Simulation summary

tetragonal Ag$_6$SiO$_4$(SO$_4$) in I4$_1$/amd, #141 was studied in r²SCAN, where its root-mean-square displacement of oxygen along the c axis at 298 K equals 0.122 Å and its square root of the mean-square displacement (MSD) of O along an axis normal to c at 298 K equals 0.115 Å. Within r2SCAN+rVV10, the Mg-Sn-Bi compound MgSnBi₂ in I4̄2d, tetragonal is found to have a root-mean-square displacement of magnesium along the c axis at 298 K of 0.180 Å, a square root of the mean-square displacement (MSD) of Mg along an axis normal to c at 298 K of 0.180 Å, a root-mean-square displacement of tin along the c axis at 298 K of 0.140 Å, a square root of the mean-square displacement (MSD) of Sn along an axis normal to c at 298 K of 0.159 Å, a root-mean-square displacement of bismuth along the c axis at 298 K of 0.158 Å and a square root of the mean-square displacement (MSD) of Bi along an axis normal to c at 298 K of 0.158 Å. Within r²SCAN, rhombohedral MgGe(BO$_3$)$_2$ in R$\bar{3}$, #148 is found to have a root-mean-square displacement of oxygen along the c axis at 298 K of 0.074 Å and a square root of the mean-square displacement (MSD) of O along an axis normal to c at 298 K of 0.060 Å. monoclinic vanadium telluride V$_2$Te$_9$ in C2/c, #15 was studied in r2SCAN+rVV10, where its √⟨u_a²⟩ of V at 298 K equals 0.112 Å, its root mean square displacement (RMSD) of V along the crystallographic b axis at 298 K equals 0.121 Å, its root-mean-square displacement of vanadium along the c axis at 298 K equals 0.117 Å, its √⟨u_a²⟩ of Te at 298 K equals 0.141 Å, its root mean square displacement (RMSD) of Te along the crystallographic b axis at 298 K equals 0.148 Å and its root-mean-square displacement of tellurium along the c axis at 298 K equals 0.139 Å. Within r2SCAN+U, trigonal GdCrTeO$_6$ in P$\bar{3}$1c, #163 is found to have a root-mean-square displacement of oxygen along the c axis at 298 K of 0.081 Å and a square root of the mean-square displacement (MSD) of O along an axis normal to c at 298 K of 0.076 Å. Within r²SCAN, Pr2ZrS5 in Pnma is found to have a √⟨u_a²⟩ of S at 298 K of 0.091 Å, a root mean square displacement (RMSD) of S along the crystallographic b axis at 298 K of 0.082 Å and a root-mean-square displacement of sulfur along the c axis at 298 K of 0.083 Å. RbCdAuS2 in Pcca was studied in r2SCAN+rVV10, where its √⟨u_a²⟩ of Rb at 298 K equals 0.164 Å, its root mean square displacement (RMSD) of Rb along the crystallographic b axis at 298 K equals 0.162 Å, its root-mean-square displacement of rubidium along the c axis at 298 K equals 0.203 Å, its √⟨u_a²⟩ of Cd at 298 K equals 0.147 Å, its root mean square displacement (RMSD) of Cd along the crystallographic b axis at 298 K equals 0.200 Å and its root-mean-square displacement of cadmium along the c axis at 298 K equals 0.127 Å. hexagonal Pr$_3$WO$_6$(BO$_3$) in P6$_3$, #173 was studied in r²SCAN, where its root-mean-square displacement of oxygen along the c axis at 298 K equals 0.089 Å and its square root of the mean-square displacement (MSD) of O along an axis normal to c at 298 K equals 0.090 Å. monoclinic C$_2$H$_{10}$N$_2$O$_{12}$S$_4$Zn$_3$ in C2/c, #15 was studied in r2SCAN+rVV10, where its √⟨u_a²⟩ of S at 298 K equals 0.124 Å, its root mean square displacement (RMSD) of S along the crystallographic b axis at 298 K equals 0.126 Å, its root-mean-square displacement of sulfur along the c axis at 298 K equals 0.114 Å, its √⟨u_a²⟩ of O at 298 K equals 0.158 Å, its root mean square displacement (RMSD) of O along the crystallographic b axis at 298 K equals 0.138 Å and its root-mean-square displacement of oxygen along the c axis at 298 K equals 0.143 Å. Within r2SCAN+rVV10, hexagonal Hg$_3$AsSe$_4$I in P6$_3$mc, #186 is found to have a root-mean-square displacement of iodine along the c axis at 298 K of 0.134 Å and a square root of the mean-square displacement (MSD) of I along an axis normal to c at 298 K of 0.148 Å. Within r2SCAN+U, AlCrW2O8 in P2/c is found to have a √⟨u_a²⟩ of Al at 298 K of 0.058 Å, a root mean square displacement (RMSD) of Al along the crystallographic b axis at 298 K of 0.063 Å, a root-mean-square displacement of aluminum along the c axis at 298 K of 0.062 Å, a √⟨u_a²⟩ of Cr at 298 K of 0.053 Å, a root mean square displacement (RMSD) of Cr along the crystallographic b axis at 298 K of 0.053 Å and a root-mean-square displacement of chromium along the c axis at 298 K of 0.055 Å. tetragonal beryllium cadmium tin arsenide BeCdSn$_2$As$_4$ in I$\bar{4}$2m, #121 was studied in r2SCAN+rVV10, where its root-mean-square displacement of beryllium along the c axis at 298 K equals 0.104 Å, its square root of the mean-square displacement (MSD) of Be along an axis normal to c at 298 K equals 0.106 Å, its root-mean-square displacement of cadmium along the c axis at 298 K equals 0.124 Å, its square root of the mean-square displacement (MSD) of Cd along an axis normal to c at 298 K equals 0.113 Å, its root-mean-square displacement of tin along the c axis at 298 K equals 0.098 Å and its square root of the mean-square displacement (MSD) of Sn along an axis normal to c at 298 K equals 0.094 Å. β-ReCl$_4$ in P2/c, #13 was studied in r2SCAN+rVV10, where its √⟨u_a²⟩ of Re at 298 K equals 0.094 Å, its root mean square displacement (RMSD) of Re along the crystallographic b axis at 298 K equals 0.118 Å, its root-mean-square displacement of rhenium along the c axis at 298 K equals 0.112 Å, its √⟨u_a²⟩ of Cl at 298 K equals 0.129 Å, its root mean square displacement (RMSD) of Cl along the crystallographic b axis at 298 K equals 0.150 Å and its root-mean-square displacement of chlorine along the c axis at 298 K equals 0.146 Å. Within r²SCAN, orthorhombic ordered Mg$_{0.25}$Zn$_{0.75}$O in Pmn2$_1$, #31 is found to have a √⟨u_a²⟩ of O at 298 K of 0.082 Å, a root mean square displacement (RMSD) of O along the crystallographic b axis at 298 K of 0.082 Å and a root-mean-square displacement of oxygen along the c axis at 298 K of 0.087 Å. orthorhombic SrCuScSe$_2$S in Cmcm, #63 was studied in r²SCAN, where its √⟨u_a²⟩ of S at 298 K equals 0.082 Å, its root mean square displacement (RMSD) of S along the crystallographic b axis at 298 K equals 0.090 Å and its root-mean-square displacement of sulfur along the c axis at 298 K equals 0.083 Å. Within r²SCAN, trigonal BaSnTeO$_6$ in P$\bar{3}$1c, #163 is found to have a root-mean-square displacement of barium along the c axis at 298 K of 0.079 Å, a square root of the mean-square displacement (MSD) of Ba along an axis normal to c at 298 K of 0.103 Å, a root-mean-square displacement of tin along the c axis at 298 K of 0.089 Å, a square root of the mean-square displacement (MSD) of Sn along an axis normal to c at 298 K of 0.067 Å, a root-mean-square displacement of tellurium along the c axis at 298 K of 0.081 Å and a square root of the mean-square displacement (MSD) of Te along an axis normal to c at 298 K of 0.065 Å.